Simulation summary

When PtAu2Zn (P4mm) is calculated with r2SCAN, the avg. Bader vol. (Pt) is 17.6 Å³, the avg. Bader vol. (Au) is 17.8 Å³ and the avg. Bader vol. (Zn) is 10.4 Å³.

When Ac2MnScO6 (P4/mmm) is calculated with r2SCAN+U, the avg. Bader vol. (Mn) is 7.3 Å³, the avg. Bader vol. (Sc) is 7.5 Å³, the avg. Bader vol. (Ac) is 20.8 Å³ and the avg. Bader vol. (O) is 12.5 Å³.

We ran r2SCAN on Pd5Au2Bi (I4/mmm) and found that its avg. Bader vol. (Pd) is 15.9 Å³, its avg. Bader vol. (Au) is 17.7 Å³ and its avg. Bader vol. (Bi) is 18.4 Å³.

We ran r2SCAN on Sc3Mg2Zn2 (C2/m) and found that its avg. Bader vol. (Sc) is 15.9 Å³, its avg. Bader vol. (Mg) is 14.9 Å³ and its avg. Bader vol. (Zn) is 32.4 Å³.

We ran r2SCAN on HfZr5 (P6/mmm) and found that its avg. Bader vol. (Hf) is 22.0 Å³ and its avg. Bader vol. (Zr) is 23.1 Å³.

We ran r2SCAN+U on MnTaV2O8 (Cmmm) and found that its avg. Bader vol. (Mn) is 7.9 Å³, its avg. Bader vol. (Ta) is 8.8 Å³, its avg. Bader vol. (V) is 6.9 Å³ and its avg. Bader vol. (O) is 11.8 Å³.

We ran r2SCAN+rVV10 on K2NaAgCl4 (Imma) and found that its avg. Bader vol. (K) is 20.2 Å³, its avg. Bader vol. (Na) is 9.3 Å³, its avg. Bader vol. (Ag) is 20.7 Å³ and its avg. Bader vol. (Cl) is 32.8 Å³.

We ran r2SCAN on Zr2Cr2Si2C (C2/m) and found that its avg. Bader vol. (Zr) is 13.8 Å³, its avg. Bader vol. (Cr) is 11.3 Å³, its avg. Bader vol. (Si) is 18.9 Å³ and its avg. Bader vol. (C) is 12.9 Å³.